Simulation summary

[HSE06] MnThSe3 (space group Cmcm, no. 63) (remark: not the ground state): magnetic moment = 5.00 μB per formula unit
[r2SCAN] NiMnCaP2 (space group I-4m2, no. 119): total spin moment per formula unit = 3.41 μB
[HSE06+D3] stannite-type CdCu2SiTe4: net magnetic moment = 0.00 μB/formula unit
[r2SCAN] copper aluminium ditelluride (space group P-4m2, no. 115): magnetic moment = 0.00 μB per formula unit
[r2SCAN] Sn2InCuO6 (space group Amm2, no. 38): net moment = 0.11 μB/formula unit
[PBE] Ni2S5 (space group P21): magnetic moment = 0.00 μB/formula unit
[PBE0] BeB2O4 (space group Pna21, no. 33): net moment = 0.00 μB per formula unit
[r2SCAN] Zr3Nb2MnGe3 (space group Immm): magnetic moment per formula unit = 0.24 μB